Computed values

Crystal  Space group  Theory  Result
trigonal ScAl<sub>2</sub>Si<sub>2</sub>  #164  r2SCAN  unit cell volume (5 atoms) 92.26 Å³
orthorhombic Hf<sub>4</sub>Zr<sub>2</sub>FeAs<sub>2</sub>  #38  r2SCAN+rVV10  unit-cell volume (Z = 2) 336.1 Å³
orthorhombic NbMo<sub>3</sub>Se<sub>8</sub>  #25  r2SCAN+D3(BJ)  unit cell volume (Z = 1) 249.1 Å³; volume per atom 20.76 Å³
rhombohedral BaSr<sub>4</sub>O<sub>5</sub>  #166  r2SCAN+U  volume of the conventional unit cell (hexagonal axes, 30 atoms) 538.5 Å³
hexagonal CaNi<sub>2</sub>Ga  #194  r2SCAN+rVV10  cell volume V (8 atoms) 140.1 Å³
orthorhombic WMo<sub>2</sub>CoRu  #42  r2SCAN  unit-cell volume 286.0 Å³; number of atoms in the cell 20; volume per atom 14.30 Å³
Sc2Co  I4/mcm  optB88-vdW  cell volume (Z = 4) 219.0 Å³
rhombohedral LaLuGa<sub>2</sub>O<sub>6</sub>  #155  r2SCAN  conventional cell volume (hexagonal axes, Z = 3) 338.7 Å³
tetragonal RuRh<sub>8</sub>  #139  PET-OMAD-S (machine-learned potential)  volume of the conventional unit cell 242.4 Å³; number of formula units Z 2
orthorhombic Cu<sub>4</sub>Mg<sub>2</sub>SiGeSe<sub>4</sub>S<sub>4</sub>  #38  HSE06  unit cell volume 664.7 Å³; number of formula units Z 2
triclinic Zr<sub>2</sub>GeO<sub>2</sub>  #2  r2SCAN  conventional cell volume 1240 Å³; number of formula units Z 16
hexagonal ZrTiAl  #194  r2SCAN  volume of the conventional unit cell 111.2 Å³; number of atoms in the cell 6
orthorhombic Nb<sub>2</sub>CSi  #25  LDA  unit cell volume (Z = 1) 55.54 Å³
trigonal MgLaIr<sub>2</sub>Ge<sub>2</sub>  #164  PBEsol  unit cell volume 111.4 Å³; number of formula units Z 1
hexagonal Zr<sub>3</sub>C  #182  r2SCAN  volume of the conventional unit cell 153.2 Å³; number of formula units Z 2; volume per atom 19.15 Å³
orthorhombic CaPbZr<sub>2</sub>O<sub>6</sub>  #38  PBE  volume of the unit cell 284.8 Å³; number of atoms in the cell 20
rhombohedral V<sub>2</sub>MnCoP<sub>2</sub>  #160  PBE+U  unit cell volume (hexagonal axes) 232.6 Å³; number of formula units Z 3
Cs2KAuF6  P4/m  r2SCAN  unit cell volume (10 atoms) 204.3 Å³
orthorhombic Y<sub>3</sub>Au<sub>2</sub>Al<sub>9</sub>  #71  r2SCAN  unit cell volume (28 atoms) 534.5 Å³
tetragonal TaMoCrC  #99  r2SCAN  unit cell volume (16 atoms) 207.8 Å³
rhombohedral Mg<sub>3</sub>VRh<sub>4</sub>  #166  PBEsol  volume of the unit cell (hexagonal axes) 340.1 Å³; number of formula units Z 3
monoclinic SbGa<sub>3</sub>N<sub>4</sub>  #6  GFN1-xTB (tight binding)  cell volume 106.4 Å³; number of atoms in the cell 8
wurtzite zinc monoselenide  -  PBE  unit cell volume (Z = 2) 94.09 Å³; volume per atom 23.52 Å³
B2 HfRu  #221  PET-OMat-S (machine-learned potential)  volume of the conventional unit cell 34.09 Å³; number of atoms in the cell 2
Ag2SiSe3  Cm  r2SCAN  cell volume V 296.0 Å³; number of atoms in the cell 12
rhombohedral barium metatitanate  -  HISS  unit-cell volume (hexagonal axes) 191.2 Å³; number of atoms in the cell 15
Pb4Sn3Se7  R-3m  r2SCAN  cell volume V (hexagonal axes) 1190 Å³; number of formula units Z 3
tetragonal Ba<sub>4</sub>PbZr<sub>5</sub>O<sub>15</sub>  #123  PBE  cell volume (Z = 1) 375.8 Å³
trigonal Ca<sub>3</sub>Sn<sub>2</sub>Cu<sub>2</sub>As<sub>4</sub>  #164  PET-OMAD-S (machine-learned potential)  volume of the unit cell 250.1 Å³; number of atoms in the cell 11
orthorhombic AuGe  #63  r2SCAN  conventional cell volume 167.3 Å³; number of atoms in the cell 8
Fe2VGa  Fm-3m  LDA  unit-cell volume (Z = 4) 174.6 Å³
tetragonal BaAu<sub>2</sub>Ga<sub>2</sub>  #139  r2SCAN+SOC  unit-cell volume 229.9 Å³; number of formula units Z 2